Simulation summary

compound; symmetry; theory; remark; total moment μ_tot [μB per formula unit]
MnFeF4; Cmmm; DFT (PBEsol); another spin order may be lower; 1.00
Tl2TiS3; P21/m; r2SCAN+rVV10; -; 0.00
V4Ru5Cu; P4/mmm; r2SCAN meta-GGA; -; 1.05
MgNPS2; No. 19; r2SCAN+rVV10; -; 0.00
AsCrNTh; No. 129; r2SCAN meta-GGA; -; 0.00
Rh3Zr7; No. 186; r2SCAN meta-GGA; -; 0.00
Cl3Cs2I3Ni2; No. 8; HSE06 hybrid DFT; another spin order may be lower; 4.0
CoCs6O5Zn; No. 8; r2SCAN+U+rVV10; -; 3.00
CaFeMgTe3; No. 11; r2SCAN meta-GGA; the magnetic order is undecided; 2.81
Cl2LiNa; No. 92; r2SCAN meta-GGA; -; 0.00
HgCl2; P-3m1; rev-vdW-DF2; -; 0.00
Fe2Ru; No. 69; DFT (PBEsol); another spin order may be lower; 5.72
K2TiSi3O9; R3; r2SCAN+rVV10; -; 0.00
MgMn2Se4; Fd-3m; HSE03; doubtful: the run may have ended in a false, metastable or unconverged electronic or spin state; 4.00
Cl6CoCs2K; No. 225; DFT (PBE); -; 0.00
VCo3N; Pm-3m; DFT (PBE); "doubtful; another spin order may be lower"; 4.74